Q: What does MACE-MPA-0 (machine-learned potential) give for rocksalt cadmium telluride?
A: The cell volume V is 232.0 Å³, the number of atoms in the cell is 8 and the volume per atom is 28.99 Å³.

Q: What does r2SCAN+rVV10 give for Sc2NiSi (P21/m)?
A: The cell volume (8 atoms) is 138.6 Å³.

Q: What does PET-MAD-S 1.6+D3(BJ) (machine-learned potential) give for In2CS (P3m1, trigonal)?
A: The volume of the unit cell (Z = 1) is 82.49 Å³.

Task: estimate the r²SCAN result for Cu3AsSe2 (P-6m2, hexagonal).
Answer: volume of the unit cell (12 atoms) 237.2 Å³